HSE06 gives AlLaSi2 (P-3m1, No. 164) a volume of the conventional unit cell of 172.3 Å³, a number of formula units Z of 2 and a volume per atom of 21.53 Å³.